First-principles data

beta-MoSi2 in P6222 / DFT-HSE06 / conventional cell volume (Z = 3): 118.6 Å³
RbCuMnSe2 in I-4m2 / DFT-r2SCAN / volume of the conventional unit cell: 240.3 Å³ / number of atoms in the cell: 10
Pt-Au-Pb compound PtAuPb in Cmcm, #63 / DFT-r2SCAN / cell volume (Z = 4): 246.6 Å³ / volume per atom: 20.55 Å³
GeBiSbTe4 in I-4m2, #119 / DFT-PBE / unit cell volume: 468.9 Å³ / number of formula units Z: 2
Y3Sc4N7 (yttrium scandium nitride) in Cm, #8 / DFT-PBE / volume of the unit cell: 361.6 Å³ / number of atoms in the cell: 28
vacancy-ordered double perovskite Cs2SnCl6 in Fm-3m, #225 / DFT-PBEsol / volume of the conventional unit cell: 1101 Å³ / number of formula units Z: 4
WFeCoSi (tungsten iron cobalt silicide) in F-43m, #216 / optB88-vdW / unit cell volume (16 atoms): 196.0 Å³
Sr-Ga-Bi compound Sr4GaBi in C2/c, #15 / DFT-PBEsol / unit cell volume: 929.6 Å³ / number of formula units Z: 4
ZrMo2Se8 (zirconium molybdenum selenide) in P-3m1, #164 / r²SCAN+D3(BJ) / conventional cell volume (Z = 1): 313.5 Å³
Tl2TeS3 in Pnma / r²SCAN+rVV10 / volume of the unit cell: 652.6 Å³ / number of formula units Z: 4
GaBiS (gallium bismuth sulfide) in C2/m, #12 / BEEF-vdW / unit cell volume: 365.2 Å³ / number of formula units Z: 4 / volume per atom: 30.44 Å³
BAl2As3 in P3m1, #156 / DFT-PBE / cell volume V: 122.5 Å³ / number of formula units Z: 1